Computed values

r2SCAN meta-GGA gives GaK3H6 in Cmc2_1, orthorhombic a dNN(Ga–H) of 1.58 angstrom and a dNN(K–H) of 2.76 angstrom. r2SCAN meta-GGA predicts that Ga4Ca3 in Immm, orthorhombic has a first-neighbor distance r(Ga–Ga) of 2.46 angstrom and a dNN(Ca–Ga) of 3.11 angstrom. r2SCAN meta-GGA gives CuFe3Cr8S16 in R3m a dNN(Fe–S) of 2.28 angstrom, a dNN(Cu–S) of 2.29 angstrom and a dNN(Cr–S) of 2.38 angstrom. r2SCAN meta-GGA predicts that VNd7O4Se8 in Pbam, orthorhombic has a dNN(V–O) of 1.94 angstrom, a dNN(Nd–O) of 2.36 angstrom, a dNN(V–Se) of 2.68 angstrom and a dNN(Nd–Se) of 2.90 angstrom. r2SCAN meta-GGA gives Ba3Te2O9 in P63/mmc a dNN(Te–O) of 1.86 angstrom and a dNN(Ba–O) of 2.78 angstrom. r2SCAN meta-GGA predicts that Pd9Mn2Te in P4/mmm, tetragonal has a dNN(Mn–Pd) of 2.74 angstrom, a first-neighbor distance r(Pd–Pd) of 2.76 angstrom and a dNN(Pd–Te) of 2.79 angstrom. r2SCAN+U gives Ti11MgO20 in Cm, monoclinic a dNN(Ti–O) of 1.79 angstrom and a dNN(Mg–O) of 2.00 angstrom. r2SCAN+rVV10 gives C12H8Br2O4S2 in C2/c a dNN(C–H) of 1.09 angstrom, a dNN(C–O) of 1.35 angstrom, a first-neighbor distance r(C–C) of 1.37 angstrom, a dNN(C–S) of 1.72 angstrom and a dNN(C–Br) of 1.87 angstrom. r2SCAN meta-GGA predicts that Ga3Pd2Sc3 in P-62m, hexagonal has a dNN(Sc–Pd) of 2.73 angstrom and a dNN(Pd–Ga) of 2.77 angstrom. r2SCAN meta-GGA predicts that MgHf in Pmmn has a first-neighbor distance r(Hf–Hf) of 3.05 angstrom and a first-neighbor distance r(Mg–Mg) of 3.08 angstrom. r2SCAN meta-GGA gives Ir3Ru2 in P2_1/m, monoclinic a dNN(Ru–Ir) of 2.67 angstrom, a first-neighbor distance r(Ru–Ru) of 2.67 angstrom and a first-neighbor distance r(Ir–Ir) of 2.68 angstrom. r2SCAN meta-GGA predicts that Rb3Hg2ZnF9 in P-3m1 has a dNN(Zn–F) of 2.02 angstrom, a dNN(Hg–F) of 2.27 angstrom and a dNN(Rb–F) of 3.08 angstrom. r2SCAN meta-GGA predicts that MgZr2Zn2 in Cmmm has a first-neighbor distance r(Zn–Zn) of 2.51 angstrom, a dNN(Mg–Zn) of 2.76 angstrom and a dNN(Zr–Zn) of 2.86 angstrom. r2SCAN meta-GGA gives Ga12RhLa4 in Im-3m, cubic a dNN(Rh–Ga) of 2.59 angstrom, a first-neighbor distance r(Ga–Ga) of 2.89 angstrom and a dNN(La–Ga) of 3.14 angstrom. r2SCAN meta-GGA predicts that Zn2Pt3Ta in P4/mmm, tetragonal has a dNN(Pt–Zn) of 2.65 angstrom and a dNN(Ta–Pt) of 2.81 angstrom. r2SCAN meta-GGA predicts that Y2Pt4AgAl3 in P-4m2 has a dNN(Pt–Al) of 2.42 angstrom, a dNN(Pt–Ag) of 2.71 angstrom and a dNN(Y–Pt) of 3.02 angstrom.